tetragonal Sr2AuIn (P4/mmm, no. 123) by r2SCAN => magnitude of e²qQ/h at the In site 186 MHz, highest nuclear quadrupole resonance frequency of indium 31.0 MHz